{"formula": "orthorhombic yttrium scandium antimonide (Y2ScSb3)", "sg": "Immm, #71", "xc": "GGA-PBE", "unit cell volume (12 atoms) [Å³]": 341.4}
{"formula": "zircon-type LuVO4", "xc": "LDA", "unit cell volume (24 atoms) [Å³]": 292.5}
{"formula": "rhombohedral Ag3TeSe3F", "sg": "R3m, #160", "xc": "GGA-PBEsol", "unit cell volume (hexagonal axes, 24 atoms) [Å³]": 619.1, "volume per atom [Å³]": 25.79}
{"formula": "LaScSi3", "sg": "Cmcm", "xc": "r2SCAN+rVV10", "unit cell volume [Å³]": 401.8, "number of atoms in the cell": 20, "volume per atom [Å³]": 20.09}